First-principles data

1. AgBi7O8Cl8 in P4mm, (001) surface: r²SCAN+rVV10 surface formation energy 0.22 J/m^2